First-principles data

vanadium tetraphosphide (VP4) (C2/m), (001) face, film 4.9 angstroms in thickness; DFT (r2SCAN); average nearest-neighbor distance ⟨d_NN⟩ 2.112 Å; height difference between the highest and lowest nuclei in the film 3.505 Å; smallest interatomic separation 2.059 Å